## KCuS (space group Cmcm)
GGA-PBEsol results
unit-cell volume (Z = 4): 251.8 Å³

## V10Ru (space group C2/m)
MACE-MPA-0 (machine-learned potential) results
cell volume V: 295.5 Å³
number of atoms in the cell: 22

## Zr2RuPt3Si4 (space group P-4m2)
r²SCAN results
unit cell volume (Z = 1): 159.8 Å³

## Mg2CdZnO4 (space group R-3m)
N12 results
cell volume V (hexagonal axes): 243.6 Å³
number of formula units Z: 3

## Zn2(SeO3)F2 (space group Pnma)
r²SCAN results
volume of the conventional unit cell (32 atoms): 384.6 Å³

## SnGeSi (space group P-3m1)
GFN1-xTB (tight binding) results
volume of the unit cell (6 atoms): 155.4 Å³

## MgTiSb2O8 (space group Cmm2)
r²SCAN results
unit-cell volume (24 atoms): 265.7 Å³

## Zr3Ge3N8 (space group R3)
GGA-PBEsol results
unit-cell volume (hexagonal axes): 524.2 Å³
number of atoms in the cell: 42

## Au2S3I (space group R-3m)
GGA-PBEsol results
volume of the unit cell (hexagonal axes): 846.3 Å³
number of formula units Z: 6

## SrFCl (space group P4/nmm)
GGA-PBE results
cell volume: 122.3 Å³
number of atoms in the cell: 6

## LuBiO4 (space group I41/a)
HSE results
unit-cell volume (24 atoms): 305.4 Å³

## MnRhAs2 (space group Pmc21)
r²SCAN results
cell volume V (8 atoms): 127.2 Å³
volume per atom: 15.90 Å³